K2InBiIBr5 [P1]; PBEsol; softest optical mode frequency at q = 0 (negative if unstable): 31.39 1/cm; mean electronic dielectric constant ε_∞: 5.127; orientationally averaged refractive index in the long-wavelength limit: 2.264
sulphur [C222_1, orthorhombic]; rVV10; softest optical mode frequency at q = 0 (negative if unstable): 77.13 1/cm